Formula, Space group, Functional, Result
orthorhombic Y-Au compound Y₃Au, "Cmcm, No. 63", r2SCAN, resistivity times mean free path along worst axis 54.5 ×10⁻¹⁶ Ω m²; spin polarisation of current -11 %
LaMgAg2, Amm2, r2SCAN, resistivity times mean free path along worst axis 23.1 ×10⁻¹⁶ Ω m²
tetragonal lanthanum magnesium sulfide (La₅MgS₈), "I4̄, No. 82", r2SCAN, resistivity times mean free path along worst axis 72.0 ×10⁻¹⁶ Ω m²
monoclinic La₆P₂Te₃S, "C2/m, No. 12", r²SCAN+rVV10, resistivity times mean free path along worst axis 45.4 ×10⁻¹⁶ Ω m²
orthorhombic Mg-Zr-Zn-In compound MgZrZnIn, "Pmmm, No. 47", r2SCAN, resistivity times mean free path along worst axis 18.7 ×10⁻¹⁶ Ω m²
rhombohedral Pr-Co-Al compound Pr₂Co₁₅Al₂, "R3̄m, No. 166", r2SCAN, resistivity times mean free path along worst axis 17.9 ×10⁻¹⁶ Ω m²; spin polarisation of current 65 %
orthorhombic Cu-Au compound CuAu, "Pmma, No. 51", r2SCAN, resistivity times mean free path along worst axis 8.51 ×10⁻¹⁶ Ω m²
tetragonal W-Rh-Pt compound WRhPt, "I4mm, No. 107", r2SCAN, resistivity times mean free path along worst axis 19.6 ×10⁻¹⁶ Ω m²